compound & space group & method & result \\
\hline
Ni3Ga2Te2 & R-3m & r2SCAN & ρλ along the worst axis 36.1 ×10⁻¹⁶ Ω m² \\
MgSnAsP & No. 9 & HSE06 + spin-orbit coupling & Seebeck coefficient at zero doping and 900 K with 1/τ(E) ∝ DOS(E) -932 μV/K \\
potassium barium vanadium fluoride (KBaVF$_6$) & No. 156 & r2SCAN+U & average Bader volume of K 17.5 Å3; average Bader volume of Ba 22.5 Å3; average Bader volume of V 7.6 Å3; average Bader volume of F 13.5 Å3 \\
intermetallic TiTa$_2$ & No. 139 & r2SCAN+SOC & in-plane ρ$_0$ × λ (⊥ c) 4.747 10⁻¹⁶ Ω m²; out-of-plane (c-axis) ρλ product 7.524 10⁻¹⁶ Ω m² \\